{"compound": "LaY₃Co₈P₈", "space_group": "P4/mmm, no. 123", "method": "r²SCAN", "magnetic moment [μB/formula unit]": 0.00}